When half-Heusler PbPtHf is calculated with PBEsol, the hole mass (harmonic mean over directions) is 0.260 m_e, the shear modulus (Hill average) is 58.51 GPa, the Young's modulus (Hill average) is 154.2 GPa, the elastic constant C11 is 208.2 GPa, the elastic constant C12 is 107.8 GPa and the elastic constant C44 is 64.81 GPa. When BiMgKCl6 (P312) is calculated with LDA (remark: doubtful), the hole mass (harmonic mean over directions) is 4.965 m_e. We ran HSE06 on SiO2 (silicon(IV) oxide) (P6322) (-1% uniaxial strain parallel to [1-100]) (remark: doubtful) and found that its hole mass (harmonic mean over directions) is 1.604 m_e. When Bi2AuCuSr4 (P4/mmm) (superlattice period 1 + 1) is calculated with r2SCAN (remark: doubtful: the gap is so narrow that the bands may be inverted), the hole mass (harmonic mean over directions) is 0.089 m_e. We ran r2SCAN+rVV10+SOC on Y2MgTe4 (R-3m) and found that its hole mass (harmonic mean over directions) is 0.581 m_e. We ran PBEsol on TaY3S7 (Cmcm) (remark: doubtful) and found that its hole mass (harmonic mean over directions) is 0.569 m_e. We ran PBEsol on Be2LiNaAs2 (P-3m1) and found that its hole mass (harmonic mean over directions) is 0.352 m_e, its shear modulus (Hill average) is 36.67 GPa, its Young's modulus (Hill average) is 87.68 GPa, its elastic constant C11 is 174.6 GPa and its elastic constant C12 is 40.76 GPa. When Na2KCsTe2 (P21/m) is calculated with PBEsol, the hole mass (harmonic mean over directions) is 0.953 m_e. When HgCdBe2Te4 (I-4) is calculated with HLE17, the hole mass (harmonic mean over directions) is 0.493 m_e. When Al4Si2SeS (P1) is calculated with r2SCAN (remark: doubtful), the hole mass (harmonic mean over directions) is 0.471 m_e. We ran r2SCAN on Ga2MnS3O (P1) (remark: doubtful) and found that its hole mass (harmonic mean over directions) is 1.284 m_e. When AgLuCa2Te4 (P2/m) is calculated with PBEsol (remark: doubtful: the gap is so narrow that the bands may be inverted), the hole mass (harmonic mean over directions) is 0.390 m_e. When GaAl3As2Sb2 (P-4m2) is calculated with SCAN, the hole mass (harmonic mean over directions) is 0.177 m_e. When Ag3CuSc4O8 (Imm2) is calculated with r2SCAN, the hole mass (harmonic mean over directions) is 1.717 m_e and the energy of mixing from ScCuO2 and ScAgO2 in the P63/mmc structure is 7.235 meV/atom. We ran r2SCAN on Ti4IrRh3As4 (P-43m) and found that its hole mass (harmonic mean over directions) is 0.520 m_e, its shear modulus (Hill average) is 63.28 GPa, its Young's modulus (Hill average) is 169.3 GPa, its elastic constant C11 is 235.3 GPa and its elastic constant C12 is 143.9 GPa. We ran r2SCAN on Al8In2N8SbAs (P-4) (remark: doubtful) and found that its hole mass (harmonic mean over directions) is 2.179 m_e. We ran SCAN+rVV10 on SnIn3Sr3Ge2H3 (R3) and found that its hole mass (harmonic mean over directions) is 0.103 m_e and its energy of mixing from SrInGeH and SrInSnH in the P3m1 structure is 2.210 meV/atom. We ran BEEF-vdW on Mg3PCl3 (Pm) (remark: doubtful) and found that its hole mass (harmonic mean over directions) is 0.685 m_e. We ran PBEsol on InScSi2O7 (Imma) (-3% (001) biaxial strain, out-of-plane dimension fixed) (remark: doubtful) and found that its hole mass (harmonic mean over directions) is 1.074 m_e. We ran PBEsol on Zn5HgS4Se2 (P3m1) and found that its hole mass (harmonic mean over directions) is 0.366 m_e, its shear modulus (Hill average) is 28.08 GPa, its Young's modulus (Hill average) is 74.25 GPa, its elastic constant C11 is 106.6 GPa and its elastic constant C12 is 53.01 GPa. We ran WC on LuYLa2O6 (P21/c) and found that its hole mass (harmonic mean over directions) is 1.054 m_e. When HgPbBaO2Cl2 (Cm) is calculated with HSE06 (remark: doubtful), the hole mass (harmonic mean over directions) is 2.179 m_e. When GaCs2F5 (P4/mmm) is calculated with PBEsol, the hole mass (harmonic mean over directions) is 4.574 m_e, the shear modulus (Hill average) is 13.64 GPa, the Young's modulus (Hill average) is 34.57 GPa, the elastic constant C11 is 41.16 GPa and the elastic constant C12 is 5.74 GPa. We ran r2SCAN on Ga2SiGeO6 (P31m) (P = 9 GPa) and found that its hole mass (harmonic mean over directions) is 0.973 m_e.